Computed values

KMgCrBr6 [No. 163]
functional: HSE06
calculated lowest direct bandgap: 3.30 eV

LaCu8Zn4 [No. 139]
functional: r²SCAN
D(EF): 0.42 per eV per atom

Mg8B5N10I [No. 74], I vacancy
functional: r²SCAN with HSE06 band edges
ZPL (h⁺ capture at q = 0): 2.97 eV
E_rel (h⁺ capture at q = 0): 0.70 eV
average phonon energy ⟨ħω⟩ for hole trapping at a defect of charge 0: 57 meV
Huang–Rhys factor (lower bound) for hole capture in the 0 charge state: 12.3
classical hole capture barrier (q = 0): 1.85 eV
photoluminescence peak energy for radiative recombination of a valence-band hole with the defect in charge state 0: 2.27 eV

NaLi2Ba3H9 [P-3m1]
functional: r²SCAN
1D u_rms(Na) at 298 K: 0.101 Å
1D u_rms(Li) at 298 K: 0.118 Å
1D u_rms(Ba) at 298 K: 0.098 Å
1D u_rms(H) at 298 K: 0.171 Å

NbCrPt2 [P4/mmm]
functional: r²SCAN
Nb 4d partial density of states at the Fermi level per eV per Nb atom: 0.84
Cr 3d partial density of states at the Fermi level per eV per Cr atom: 1.28
Pt 5d partial density of states at the Fermi level per eV per Pt atom: 0.49

BaLa2ZnO5 [No. 140]
functional: an optimally tuned hybrid (PBE-based)
tuned SR EXX fraction: 23.4 %
Wannier function spread (tuning orbital): 1.61 Å²

YPd5Ga [No. 123]
functional: PET-OMAD-S (machine-learned potential)
polycrystalline shear modulus in the Voigt-Reuss-Hill approximation: 49.06 GPa
Hill-averaged Young's modulus: 131.6 GPa
c11: 192.8 GPa
c12: 110.9 GPa
c13: 111.5 GPa
c33: 190.4 GPa

TaNbAsP [No. 7], +1.5% (010) biaxial strain, out-of-plane dimension fixed
functional: SevenNet-l3i5 (machine-learned potential)
lowest zone-center optical phonon frequency (negative if imaginary): 92.44 cm^-1